Simulation summary

* Al2HgO4 (Pnnm, no. 58): DFT-r2SCAN unit cell volume 152.3 Å³, number of atoms in the cell 14
* C2H6N2O2 (P2_1/c, no. 14): r2SCAN+rVV10 unit cell volume (Z = 4) 396.0 Å³
* AlB2As3 (Cm): PET-OMat-S (machine-learned potential) volume of the unit cell (Z = 2) 203.7 Å³
* W2PtPd3 (Pmm2): SCAN+rVV10 volume of the unit cell 87.57 Å³, number of formula units Z 1
* Mo3RbO8 (P-3m1, no. 164): DFT-r2SCAN unit cell volume 217.0 Å³, number of atoms in the cell 12
* rock salt BiY: DFT-PBEsol volume of the unit cell 242.8 Å³, number of atoms in the cell 8
* Ag2LaLiP2 (P-3m1, no. 164): PET-OMAD-S (machine-learned potential) cell volume (Z = 1) 108.5 Å³, volume per atom 18.08 Å³
* ZrO5 (Cmcm, no. 63): r2SCAN+D3(BJ) conventional cell volume (24 atoms) 317.6 Å³